Calculated properties

Crystal & Space group & System & Functional & Remark & Result \\
\hline
Ga$_8$As$_5$Sb$_3$ & Pmm2, #25 & Te dopant on an As site (site 1 of 4), sublattice concentration 1/10 & MS-PBEl & doubtful: it includes the strain energy of another functional's geometry & substitution energy 0.6 eV \\
WSSe on PdS2 & - & - & r2SCAN+rVV10 with HSE06 band edges & - & electron barrier from the lower sheet into the upper 0.647 eV \\
Ba$_2$SnS$_3$F$_2$ & Pnma, #62 & - & r2SCAN & - & rms displacement at 298 K (Ba, a) 0.094 Å; rms displacement at 298 K (Ba, b) 0.101 Å; rms displacement at 298 K (Ba, c) 0.097 Å; rms displacement at 298 K (Sn, a) 0.100 Å; rms displacement at 298 K (Sn, b) 0.090 Å; rms displacement at 298 K (Sn, c) 0.109 Å \\
TaMn$_3$Rh$_4$ & P4/mmm, #123 & - & r2SCAN & - & formation energy -0.6 eV/atom \\
BaMn2Sb2 & I4/mmm & - & Boltzmann equation in r2SCAN & - & share of the lattice thermal conductivity that is tunnelling between modes at 300 K by the Boltzmann equation in r2SCAN 2.34 %; mean width of the phonons, as a share of their frequency, at 300 K by the Boltzmann equation in r2SCAN 1.50 % \\
Sc$_3$PtSi$_3$ (100) surface & Pnma, #62 & outermost layer Sc, subsurface PtSi & r2SCAN & - & tensile surface stress averaged over directions 0.9 N/m \\
IrZnBi & I4/mmm, #139 & - & r2SCAN & - & quadrupole coupling size (Bi) 115 MHz; highest NQR line (Bi) 19.2 MHz \\
Y$_3$Mg$_3$Pt$_2$Ag & P$\bar{6}$2m, #189 & - & r2SCAN & - & plasma frequency 3.74 eV; rms Fermi velocity 3.95 ×10⁵ m/s; resistivity times mean free path 15.5 ×10⁻¹⁶ Ω m²; lowest plasma frequency 2.97 eV; highest plasma frequency 4.93 eV; resistivity times mean free path along best axis 8.81 ×10⁻¹⁶ Ω m² \\